cubic antiperovskite Ca3PN(110) on top of cubic InP(110)
functional: r²SCAN+rVV10
work of separation per unit area: 0.874 J m⁻²
d_min (film–substrate): 2.17 Å
interfacial dipole shift: -2.51 eV

α-Li2O(111) on top of cubic CeO2(111)
functional: r²SCAN+rVV10
work of separation per unit area: 0.491 J m⁻²
d_min (film–substrate): 2.05 Å
interfacial dipole shift: -0.582 eV

cubic CdTe(110) on top of monoclinic NdPO4(001)
functional: r²SCAN+rVV10
work of separation per unit area: 0.55 J m⁻²
d_min (film–substrate): 2.35 Å
interfacial dipole shift: 0.18 eV

orthorhombic LaLuO3(001) on top of tetragonal Ba2CaWO6(112)
functional: r²SCAN+rVV10
work of separation per unit area: 2.62 J m⁻²
d_min (film–substrate): 1.96 Å
interfacial dipole shift: -0.381 eV